First-principles data

## Ru4Si3 [Pnma], calculated at 300 K
r2SCAN results
median phonon mean free path for heat conduction: 18 nm
thermal-conductivity-weighted median phonon group velocity: 3.0 km s⁻¹
median heat-carrier lifetime: 5.7 ps

## Ba4Co [Pm-3m]
WC results
average DOS within approximately ±0.2 eV of the Fermi level: 1.563 states/eV per atom

## CaMg2As2 [P-3m1], (10-12) surface plane, As-terminated, with Mg beneath, from the bulk band edges
r2SCAN results
surface ionisation energy: 4.55 eV

## Ag2TiF6 [P4_2/mnm]
r2SCAN results
Vzz at the Ag nucleus: -2.24 ×10²¹ V/m²
electric field gradient asymmetry η at the silver nucleus: 0.73
Vzz at the Ti nucleus: 1.15 ×10²¹ V/m²
electric field gradient asymmetry η at the titanium nucleus: 0.24
absolute value of eQV_zz/h at the titanium nucleus: 6.87 MHz
highest Ti NQR frequency: 1.46 MHz

## MnFe2Ge2 [Pmma], (1 0 2) surface plane
r2SCAN results
E_surf: 1.45 J m-2

## CuSc5Te8 [F-43m]
r2SCAN+rVV10 results
E_hull: 70 meV/atom
atomization energy per atom: 4.46 eV per atom
theoretical density: 5.13 g/cm3
formation energy with SOC: -1.215 eV per atom

## MnAs2O4 [P4_2/mbc]
r2SCAN+U results
average phonon frequency of the Mn atoms: 195 1/cm
average phonon frequency of the As atoms: 222 1/cm
average phonon frequency of the O atoms: 410 1/cm

## Al4N2PAs [Pmm2]
PET-MAD-S 1.6 (machine-learned potential) results
average volume per atom: 15.2 Å3/atom

## melilite-type Pr2Be2SiO7
r2SCAN results
remark: 4f levels left out
E_hull: 0.0 meV/atom
theoretical density: 5.27 g/cm3

## Cd0.75Zn0.25GeP2 [I-42d], random mixed crystal
HSE06 results
computed band gap: 1.76 eV

## Sc4AgAu5 [P4/mmm]
r2SCAN results
Sc 3d electron count per atom (filled states): 1.9
scandium 3d band centre (filled states only, Fermi level at zero): -2.54 eV
Ag 4d electron count per atom (filled states): 9.8
silver 4d band centre (filled states only, Fermi level at zero): -4.79 eV
Au 5d electron count per atom (filled states): 9.6
gold 5d band centre (filled states only, Fermi level at zero): -5.10 eV

## Ag2HgSnSe2S2 [Fmm2]
r2SCAN+rVV10 results
Vzz at the Ag nucleus: 5.22 ×10²¹ V/m²
Vzz at the Sn nucleus: -0.24 ×10²¹ V/m²
Vzz at the Se nucleus: 25.6 ×10²¹ V/m²
electric field gradient asymmetry η at the selenium nucleus: 1

## V4Co5Sb5 [I-4]
r2SCAN results
a-axis lattice constant: 9.026 angstrom
c-axis length: 5.747 angstrom
theoretical density: 7.853 g/cm3
mean nearest-neighbour distance: 2.397 angstrom

## Zr3Ti2Ge3 [P63/mcm]
r2SCAN results
Zr 4d electron count per atom (filled states): 3.1
zirconium 4d band centre (filled states only, Fermi level at zero): -1.99 eV
Ti 3d electron count per atom (filled states): 2.9
titanium 3d band centre (filled states only, Fermi level at zero): -1.46 eV
Ge 4s electron count per atom (filled states): 1.3
germanium 4s band centre (filled states only, Fermi level at zero): -9.07 eV

## F-43m SiGe(110) on Fd-3m Ge(110)
r2SCAN+rVV10 with HSE06 band edges results
remark: not checked against measurements
Ev(SiGe) - Ev(Ge): -0.45 eV
Ec(SiGe) - Ec(Ge): -0.12 eV

## K4PtO4 [C2/m]
r2SCAN results
E_hull: 0.0 meV/atom
atomization energy per atom: 3.55 eV per atom
theoretical density: 4.10 g/cm3
formation energy with SOC: -1.288 eV per atom

## Tl2FePu3O12 [C2/m]
r2SCAN results
net magnetic moment μ: 0.56 μB/atom

## Zr2Mn5AlB2 [P4/mbm]
r2SCAN results
Zr 4d electron count per atom (filled states): 3.1
zirconium 4d band centre (filled states only, Fermi level at zero): -2.48 eV
Mn 3d electron count per atom (filled states): 5.8
manganese 3d band centre (filled states only, Fermi level at zero): -2.35 eV
Al 3p electron count per atom (filled states): 2.6
aluminum 3p band centre (filled states only, Fermi level at zero): -3.06 eV

## Co2P [P-6]
r2SCAN results
largest atomic magnetic moment: 1.22 μB
volume magnetization μ0M: 0.00 T
magnitude of the spin polarization at the Fermi level: 0.00 %

## Gd0.5Y0.5AlO3 [Pnma], random mixed crystal
r2SCAN results
average volume per atom: 10.3 Å3/atom

## Ga2TeS2 [Cc], point defect V_{Ga}, Wyckoff position 4a (0, 0.07, 0)
r2SCAN+rVV10 with HSE06 band edges results
remark: further charges may be stable
free-to-bound emission linewidth at 300 K (hole capture in charge state -2): 0.36 eV

## RhPS [Pca2_1], light: 405, lifetime: 1, gap: HSE06, bands: semilocal
AMSET (on r2SCAN's bands) results
electron mobility in the cell: 351.5 cm2/V·s
hole mobility in the cell: 315.3 cm2/V·s

## EuMn7O12 [Im-3]
HSE06 results
computed band gap: 0.00 eV

## Ba3P2O [Pbam], (100) surface, ending in Ba over O and, on the other side, ending in Ba over P
r2SCAN+rVV10 results
average surface formation energy: 0.79 J m-2
directionally averaged mean tensile surface stress f: 1.0 N/m

## CsTl2NbBr8 [P2/m]
r2SCAN+rVV10 results
Cs 5p electron count per atom (filled states): 6.0
mean energy of the filled cesium 5p states measured from the valence band edge: -7.48 eV
Tl 6s electron count per atom (filled states): 1.9
mean energy of the filled thallium 6s states measured from the valence band edge: -3.86 eV
Tl 6p electron count per atom (filled states): 0.9
Nb 4d electron count per atom (filled states): 3.6

## Hf3Ru4Ga [R-3m]
r2SCAN results
N(EF) with SOC: 0.44 per eV per atom

## CaCoGa5 [P4/mmm]
r2SCAN results
theoretical density: 6.22 g/cm3
E_hull (compound itself excluded from the hull): 71 meV/atom
atomization energy per atom: 3.30 eV per atom
DOS at EF: 0.36 per eV per atom

## VRu5Ga4 [P4/mmm]
r2SCAN results
V 3d electron count per atom (filled states): 3.7
vanadium 3d band centre (filled states only, Fermi level at zero): -2.98 eV
Ru 4d electron count per atom (filled states): 7.4
ruthenium 4d band centre (filled states only, Fermi level at zero): -2.41 eV
Ga 4s electron count per atom (filled states): 1.0
gallium 4s band centre (filled states only, Fermi level at zero): -7.56 eV

## ordered Sr0.4Ca0.6 [Fdd2]
r2SCAN results
computed band gap: 0.00 eV

## PtAu(SO4)2 [C2/m]
r2SCAN results
nearest-neighbour bond length d(S–O): 1.45 angstrom
nearest-neighbour bond length d(Pt–O): 2.02 angstrom
nearest-neighbour bond length d(Au–O): 2.04 angstrom

## Fe3Ni5 [P2/m]
PET-OMat-S (machine-learned potential) results
bulk elastic modulus: 164 GPa

## Bi4Ge3O12 [I-43d], point defect Ni_{Ge}
HSE06 results
(+1/0) donor level above the valence band: 0.20 eV
(+1/0) donor level below the conduction band: 4.75 eV
(0/-1) acceptor level above the valence band: 0.61 eV
(0/-1) acceptor level below the conduction band: 4.35 eV
(-1/-2) double acceptor level above the valence band: 2.16 eV
(-1/-2) double acceptor level below the conduction band: 2.79 eV